Calculated properties

[DFT-r2SCAN] Ca₂Mg₂CuP₃ (space group No. 194): E_f = -1.07 eV/atom
[DFT-r2SCAN] Hf2WNi (space group P4/mmm): ρλ along the worst axis = 14.2 ×10⁻¹⁶ Ω m²
[DFT-r2SCAN] Ti6Co5Rh (space group Immm): elastic stiffness constant C11 = 284 GPa, elastic stiffness constant C12 = 114 GPa, elastic stiffness constant C13 = 109 GPa, elastic stiffness constant C22 = 276 GPa, elastic stiffness constant C23 = 113 GPa, elastic stiffness constant C33 = 282 GPa
[r2SCAN+SOC] La₃AuSnS₇ (space group No. 173), hole transport: Seebeck coefficient (1e+18 cm⁻³ doping, 900 K) = 730 μV K⁻¹, Seebeck coefficient (1e+19 cm⁻³ doping, 900 K) = 532 μV K⁻¹, Seebeck coefficient (1e+20 cm⁻³ doping, 900 K) = 336 μV K⁻¹, Seebeck coefficient (1e+21 cm⁻³ doping, 900 K) = 153 μV K⁻¹
[DFT-r2SCAN] LaY5Al4 (space group P4/mmm): volume-normalized absorption cross section of a small nanosphere in water (400–700 nm) = 14 μm²/μm³, volume-normalized absorption cross section of a small nanosphere in water (700–1350 nm) = 3.8 μm²/μm³
[DFT-r2SCAN] Mg₅Au₂Sn₂ (space group No. 64): bare conduction-electron plasma energy Ep = 4.39 eV, lowest of the three principal unscreened plasma energies = 3.90 eV, lowest plasmon energy = 11.23 eV, plasmonic quality factor −ε1/ε2 at 633 nm = 0.96, fraction of incident sunlight absorbed by an opaque specimen = 23 %, visible light transmittance of a 10 nm film = 17 %
[DFT-HSE06] 4H-BaCrO₃: computed smallest direct band-gap energy Eg,dir = 0.42 eV
[PBEsol+DMFT] FePd₈ (space group No. 139): max. long-lived d moment (PM state) = 3.111 μ_B, maximum equal-time d-shell moment = 3.204 μ_B
[DFT-r2SCAN] Ca2PdAuP2 (space group P-6m2): real part of the dielectric constant at a wavelength of 633 nm = 5.0, imaginary permittivity ε″ at 633 nm = 9.4
[DFT-r2SCAN] Mn₄Pd₃Au₈ (space group No. 123): electronic density of states at the Fermi level N(EF) = 0.31 per eV per atom
[sX-LDA] CsAuHgTe2 (space group Cmme): computed E_gap = 1.38 eV
[DFT-PBEsol] In₃BN₃P (space group No. 156): mean atomic volume = 14.7 Å³/atom
[DFT-r2SCAN] KBiP2S6 (space group P21): distance to the convex hull = 0.0 meV/atom, E_coh = 3.39 eV/atom, crystallographic density Dx = 3.33 g cm⁻³, formation enthalpy with spin-orbit coupling = -0.593 eV/atom
[r2SCAN+rVV10 with dielectric-dependent hybrid r2SCAN band edges] ZnTe(110) (F-43m)/InAs(110) (F-43m): hole barrier from ZnTe into InAs = -0.25 eV
[r2SCAN+SOC] columbite magnesium metaniobate, hole transport: Seebeck coefficient (1e+18 cm⁻³ doping, 900 K) = 854 μV K⁻¹, Seebeck coefficient (1e+19 cm⁻³ doping, 900 K) = 656 μV K⁻¹, Seebeck coefficient (1e+20 cm⁻³ doping, 900 K) = 458 μV K⁻¹, Seebeck coefficient (1e+21 cm⁻³ doping, 900 K) = 260 μV K⁻¹
[DFT-r2SCAN] ZrPdZn (space group P63/mmc): imaginary part of the interband dielectric function at 0.5 eV = 38, imaginary part of the interband dielectric function at 0.75 eV = 32, imaginary part of the interband dielectric function at 1 eV = 31, imaginary part of the interband dielectric function at 1.25 eV = 32, imaginary part of the interband dielectric function at 1.5 eV = 35, imaginary part of the interband dielectric function at 2 eV = 24
[DFT-r2SCAN] amorphous Zr2Al2O7, C on Al's site, mean over sites, Fermi level at the valence band's top, against graphite and fcc Al (remark: the same calculation in HSE06 failed its lab check; a learned potential made the glass): formation energy of the +1 charge state = 3.96 eV, formation energy of the 0 charge state = 7.54 eV, formation energy of the -1 charge state = 9.88 eV
[DFT-r2SCAN] AgAlSeS (space group Cc): electronic part of the relative permittivity (εel) = 5.68, ε_ionic = 2.42, refraction index = 2.38, Δn = 0.083, sub-bandgap reflectance = 0.167, electronic polarisability = 13.3 Å³ per formula unit
[r2SCAN+rVV10 with HSE06 band edges] CaZn₂As₂(10-11) (P-3m1)/Ca₂ZnN₂(110) (I4/mmm): hole barrier from CaZn₂As₂ into Ca₂ZnN₂ = 1.06 eV, electron barrier from Ca₂ZnN₂ into CaZn₂As₂ = 0.674 eV
[DFT-r2SCAN] GaNb₂F₁₁ (space group No. 72): energy separation ΔE to the next valence band = 0.03 eV
[DFT-r2SCAN] ScTaB4 (space group P6/mmm): Ta quadrupolar coupling constant CQ (absolute value) = 444 MHz, highest nuclear quadrupole resonance frequency of tantalum = 95.2 MHz, Vzz(B) = 0.18 ×10²¹ V/m², EFG asymmetry parameter η at the B site = 0.00, B quadrupolar coupling constant CQ (absolute value) = 0.179 MHz, highest nuclear quadrupole resonance frequency of boron = 0.090 MHz
[r2SCAN+rVV10] MgO(100) (Fm-3m)/Ni(111) (Fm-3m) (remark: this method missed its lab check): film's through-thickness static dielectric constant κ = 9.82
[DFT-r2SCAN] BaZn₂O₃(010) surface (space group No. 71), terminated by BaZn₂O₃ over BaZn₂O₃, from the bulk band edges: surface EA = 2.36 eV
[r2SCAN with HSE06 band edges] CuScHfS₄ (space group No. 74), Mg dopant on a Sc site (Mg_{Sc}), in the growth that favours it most: formation energy ΔEf with the Fermi level at the center of the bandgap = 0.33 eV
[sX-LDA] LiCa₂AlSe₄ (space group No. 82): computed direct band gap = 3.606 eV, hole effective mass (harmonic mean over directions) = 1.717 m₀
[DFT-PBEsol] barium disulfide (space group No. 139): electron band mass = 0.50 m₀
[r2SCAN+SOC] Ti₃C₂Si (space group No. 194): E_f = -0.97 eV/atom
[DFT-r2SCAN] Na₂CuAsS₄ (space group No. 82): normalized first moment of the occupied S 3p projected density of states about the VBM = -3.05 eV
[r2SCAN+rVV10 with HSE06 band edges] SbSiTe₃ (space group No. 148), N dopant on a Te site (N_{Te}), in the growth that favours it most: defect formation energy at the valence band maximum (q = 0) = 3.20 eV, defect formation energy at the valence band maximum (q = -1) = 3.22 eV
[r2SCAN+SOC] 1T-zirconium(IV) telluride (space group No. 164) (remark: The undoped crystal's own electrons and holes change the coefficient by 10 μV/K or more up to 10²⁰ per cm³ at 300 K, up to 10²¹ at 600 K and up to 10²¹ at 900 K, and the second set's often at heavier doping and lower temperature too. Those values, of which some even have their sign reversed, hang on the overlap, and on giving electrons and holes the same relaxation time. r2SCAN can close a real gap. HSE06 gives these bands no gap): σ/τ (undoped, 300 K) = 74 ×10¹⁸ per Ω m s, σ/τ (undoped, 600 K) = 77 ×10¹⁸ per Ω m s, σ/τ (undoped, 900 K) = 81 ×10¹⁸ per Ω m s
[r2SCAN+rVV10] PbIn₂Br₄ (space group No. 12): mean Bader charge on lead atoms = 1.19 e, mean Bader charge on indium atoms = 0.72 e, mean Bader charge on bromine atoms = -0.66 e
[r2SCAN with HSE06 band edges] strontium gallate (space group No. 14), Mg dopant on a Ga site (Mg_{Ga}), site 4e at 0.3 0.59 0.89, in the growth that favours it most (remark: further charges may be stable): defect formation energy at the valence band maximum (q = 0) = 2.04 eV, defect formation energy at the valence band maximum (q = -1) = 3.52 eV